r²SCAN+U and HSE06 predicts that triclinic Ni2FeGeO6 in P1, No. 1 has a peak electromechanical coupling k² of the shear thickness mode of 10.8 %, a maximum effective transverse piezoelectric stress constant of a clamped thin film of 1.30 C/m2 and a max. energy harvesting FoM of 13.2 GPa.